First-principles data

MnS in Fm-3m
functional: DFT-PBEsol
remark: not the ground state
total spin moment per formula unit: 4.22 μB

Tm₂GaGe₂ in P4/mbm, #127
functional: DFT (r2SCAN)
remark: 4f moments left out
total spin moment per formula unit: 0.00 μB

V₃IrO₈ in P2/m, #10
functional: DFT (LDA)
remark: another spin order may be lower
total spin moment per formula unit: 1.72 μB

NaYCl4 in P2/c
functional: r²SCAN0
total spin moment per formula unit: 0.00 μB